Computed values

Compound  Space group  Functional  Remark  E<sub>f</sub> [eV atom⁻¹]  experiment
Zr<sub>4</sub>AgS<sub>8</sub>  R-3m  r²SCAN  -  -1.60  -
cubic Cu₄HgIn  F4̄3m, cubic  r²SCAN  -  0.05  -
Zr<sub>2</sub>PbBaO<sub>6</sub>  Imm2  MACE-MPA-0+D3(BJ) (machine-learned potential)  -  -3.05  -
In<sub>2</sub>RaTe<sub>4</sub>  I422  r2SCAN+rVV10  -  -0.93  -
Zn<sub>3</sub>Rh<sub>4</sub>Ge  I4/mmm  r²SCAN  -  -0.55  -
Li2Ba7SrMn2W2Te2O24  R3m  r2SCAN+U  -  -2.56  -
In<sub>12</sub>ZnCa<sub>3</sub>  P4/mmm  r²SCAN  -  -0.28  -
La<sub>2</sub>Sc  I4/mmm  r²SCAN  -  0.07  -
Ba<sub>6</sub>S<sub>5</sub>  C2/m  r2SCAN+rVV10  -  -2.20  -
Rb2CoMnSe4  Fddd  r2SCAN+rVV10  -  -0.90  -
K4TlCl5  I4/m  r2SCAN+rVV10  -  -2.07  -
LaNi4Ge2  I4/mcm  r²SCAN  -  -0.46  -
rutile SnO<sub>2</sub>  P4<sub>2</sub>/mnm  RPA@r2SCAN  -  -1.93  formation enthalpy = -580.7 kJ/mol (tetragonal, 298 K)
Ru<sub>2</sub>NbSc  Fm-3m  r²SCAN  -  -0.59  -
IrKS<sub>2</sub>  R-3m  LDA  doubtful: it includes the strain energy of another functional's geometry  -0.55  -
In<sub>12</sub>Cu<sub>7</sub>Ca<sub>2</sub>  P-3  r²SCAN  -  -0.14  -
Co<sub>2</sub>Rb<sub>3</sub>F<sub>9</sub>  C2  r2SCAN+U  -  -2.58  -
SnCaF<sub>6</sub>  Fm-3m  r²SCAN  -  -3.32  -
AlCu<sub>2</sub>Mg<sub>2</sub>  Immm  r2SCAN+SOC  -  -0.15  -
MnMo<sub>2</sub>V<sub>6</sub>  C2/m  r²SCAN  -  -0.06  -
LaSc2Ge3  Pnma  r²SCAN  -  -0.73  -
rock-salt ScN  Fm-3m  r²SCAN  -  -2.18  formation enthalpy = -313.8 kJ/mol, or -1.626 eV/atom (cubic, 298 K)
K<sub>2</sub>CsAs  Fm-3m  r2SCAN+rVV10  -  -0.48  -
ordered Cs<sub>0.25</sub>K<sub>0.25</sub>Na<sub>0.5</sub>MgP  I4mm  WC  doubtful: it includes the strain energy of another functional's geometry  -0.66  -
PdRh<sub>2</sub>Ru  R-3m  r²SCAN  -  0.02  -
Zn<sub>2</sub>AuCa  R3m  HSE06  -  -0.40  -
Co2Rh3Pd  Cmcm  r²SCAN  -  0.05  -
AgCo4Ni3  P3m1  PET-OMat-S (machine-learned potential)  -  0.12  -
Pd<sub>5</sub>MnSi  P4/mmm  MACE-MPA-0 (machine-learned potential)  -  -0.47  -
InBaN  P4/nmm  WC  -  -0.63  -
Heusler SnMnRh<sub>2</sub>  Fm-3m  AM05  -  -0.41  -
monoclinic Na₃HoCl₆  P2₁/c, monoclinic  r2SCAN+rVV10  -  -2.37  -